First-principles data

| Compound | Space group | System | experimental value | Theory | Result |
|---|---|---|---|---|---|
| AuInS2 | R-3m | at 600 K | - | r2SCAN meta-GGA | phonon frequency below which 50% of the heat is carried for a grain size of 100 nm 46 cm^-1; phonon frequency below which 90% of the heat is carried for a grain size of 100 nm 132 cm^-1 |
| Al₄Ca₂NiSi₂ | I4/mmm, no. 139 | - | - | r2SCAN meta-GGA | EFG asymmetry parameter η at the Al site 0.70; Al NQCC (absolute value) 10.2 MHz; maximum aluminum nuclear quadrupole resonance (NQR) frequency 2.84 MHz; EFG tensor eigenvalue Vzz for Si -0.24 ×10²¹ V/m²; EFG asymmetry parameter η at the Si site 0.00 |
| AlBa₂LiS₄ | P2₁/m, no. 11 | calculated at 300 K | - | r2SCAN+rVV10 | phonon frequency below which 50% of the heat is carried for a grain size of 100 nm 51 cm^-1; phonon frequency below which 90% of the heat is carried for a grain size of 100 nm 252 cm^-1 |
| B1 sodium bromide | - | - | zone-centre TO phonon 133 cm⁻¹ (300 K, absorption spectra) | rev-vdW-DF2 | ωTO(Γ) 139 cm^-1 |
| AlGePSr₂ | P2₁/m, no. 11 | calculated at 600 K | - | r2SCAN+rVV10 | phonon frequency below which 50% of the heat is carried for a grain size of 100 nm 57 cm^-1; phonon frequency below which 90% of the heat is carried for a grain size of 100 nm 123 cm^-1 |
| La₂Sn₂O₇ (lanthanum stannate) | P2₁/c, no. 14 | - | - | r2SCAN meta-GGA | volumetric mass density 6.26 g cm⁻³; energy relative to competing phases 196 meV per atom; atomisation energy per atom 5.73 eV atom⁻¹ |
| RhS₃Sb | P2₁/m, no. 11 | 2D sheet, 1L | - | rVV10 | cleaving energy 0.38 J/m2 |
| Cr₂IrNi₆ | Fmmm, no. 69 | - | - | r2SCAN meta-GGA | distance between nearest nickel atoms 2.46 angstrom; shortest Cr–Ni bond length 2.52 angstrom; shortest Cr–Ir bond length 2.53 angstrom |
| MnMo₈ | I4/mmm, no. 139 | - | - | r2SCAN meta-GGA | heat of formation 0.05 eV atom⁻¹ |
| K2Te | Fm-3m | - | - | r2SCAN0 | heat of formation -1.28 eV atom⁻¹ |
| Rb₂SiTe₄Zn | I4̄2m, no. 121 | - | - | r2SCAN+rVV10 | electron band mass 0.38 mₑ |
| ScTaGe | P4/nmm | - | - | r2SCAN meta-GGA | net magnetization 0.19 μ_B/atom |